Calculated properties

Ta2Cu (I4/mcm) was studied in DFT-r2SCAN, where its total spin moment equals 0.00 μB/formula unit. Within DFT-r2SCAN, AgV4S8 (C2/m) is found to have a total spin moment of 0.00 μB/formula unit. Within DFT-r2SCAN, SrPdMnGe2 (F222) (remark: another spin order may be lower) is found to have a total spin moment of 3.63 μB/formula unit. BiBO3 (R3) was studied in r²SCAN+rVV10, where its total spin moment equals 0.00 μB/formula unit. PtTe (P42/m) was studied in r²SCAN+rVV10, where its total spin moment equals 0.00 μB/formula unit. Within DFT-r2SCAN, MnPtAl (P63/mmc) is found to have a total spin moment of 3.94 μB/formula unit. Within DFT-HSE06, HfVO4 (P21) (remark: another spin order may be lower) is found to have a total spin moment of 1.00 μB/formula unit. Within r²SCAN+rVV10, Pb2SbI (R-3m) is found to have a total spin moment of 0.00 μB/formula unit. RhCo3Ag2 (Amm2) was studied in DFT-HSE06 (remark: another spin order may be lower), where its total spin moment equals 7.51 μB/formula unit. Within r²SCAN+rVV10, W2TeS3 (Cm) is found to have a total spin moment of 0.00 μB/formula unit. Within PBEsol+SOC, Co2VSiGe (Cmcm) (remark: another spin order may be lower) is found to have a total spin moment of 0.86 μB/formula unit. CrPt2Al (P4/mmm) was studied in DFT-r2SCAN, where its total spin moment equals 0.00 μB/formula unit.